Cr3Ga/6H-SiC(000-1) | r2SCAN with HSE06 band edges (remark: this method failed its lab check) | n-type SBH: 1.17 eV | p-type SBH: 1.74 eV
a-La0.6Si0.4O1.46N0.16 in contact with 4H-SiC | r2SCAN with hybrid band edges (remark: a learned potential made the glass; this method failed a lab check: barrier for electrons) | conduction band offset (CBO, La0.6Si0.4O1.46N0.16 relative to 4H-SiC): 1.298 eV
Si(111)/Y3Si5(0001) heterointerface with C atoms occupying Si sites, 1.3 x 10^14 cm^-2 | HSE06 (remark: another sort of site lies lower; an idealized interface; the same calculation in r2SCAN failed its lab check) | Schottky barrier height for electrons, φBn: 0.22 eV | p-type Schottky barrier height: 0.93 eV
Mo(111)/1L WSe2 | r2SCAN+rVV10 with HSE06 band edges (remark: this method failed a lab check: a barrier's change between two contacts, against spectra) | n-type SBH: 0.709 eV | p-type SBH: 1.04 eV
As(01-12)/1L ZrS3 | r2SCAN+rVV10 with HSE06 band edges (remark: this method failed a lab check: a barrier's change between two contacts, against spectra) | n-type SBH: 0.175 eV | p-type SBH: 1.849 eV
P63/mmc Be(0001) on Pnma CaSnO3(001) | r2SCAN+rVV10 with HSE06 band edges (remark: this method failed a lab check: a barrier's change between two metals on one substrate) | n-type SBH: 0.16 eV | p-type SBH: 4.05 eV
Fe3Pt on GaN(10-10) | r2SCAN with HSE06 band edges (remark: this method failed its lab check) | n-type SBH: 0.87 eV | p-type SBH: 2.28 eV
CoSi(110)/GaP(110) | r2SCAN+rVV10 with HSE06 band edges (remark: this method failed a lab check: a barrier's change between two metals on one substrate) | n-type SBH: 1.18 eV | p-type SBH: 1.04 eV
Im-3m Ra(110) on Fm-3m LaP(100) | r2SCAN+rVV10 with HSE06 band edges (remark: this method failed a lab check: a barrier's change between two metals on one substrate) | n-type SBH: -0.50 eV | p-type SBH: 0.58 eV
ZrGe2(010)/NaCl(100) | r2SCAN+rVV10 with HSE06 band edges (remark: this method failed a lab check: a barrier's change between two metals on one substrate) | n-type SBH: 1.21 eV | p-type SBH: 5.48 eV
Fd-3m LaRu2(111) on R-3c Al2O3(0001) | r2SCAN+rVV10 with HSE06 band edges (remark: this method failed a lab check: a barrier's change between two metals on one substrate) | n-type SBH: 3.70 eV | p-type SBH: 4.50 eV
PaAs2(001)/Bi2TeO5(100) | r2SCAN+rVV10 with HSE06 band edges (remark: this method failed a lab check: a barrier's change between two metals on one substrate) | n-type SBH: 0.191 eV | p-type SBH: 2.90 eV
Mg2Au/3C-SiC(110) | r2SCAN with HSE06 band edges (remark: this method failed its lab check) | n-type SBH: 0.82 eV | p-type SBH: 1.40 eV
Ni2P/Ge(111) | r2SCAN with HSE06 band edges (remark: this method failed its lab check) | n-type SBH: 0.68 eV | p-type SBH: -0.03 eV
monolayer MoSi2N4 on TiN(100) | r2SCAN+rVV10 with HSE06 band edges (remark: this method failed a lab check: a barrier's change between two contacts, against spectra) | n-type SBH: -0.022 eV | p-type SBH: 2.399 eV
Ni2Ga3/H-terminated diamond(100) | r2SCAN with HSE06 band edges (remark: this method failed its lab check) | n-type SBH: 4.89 eV | p-type SBH: 0.41 eV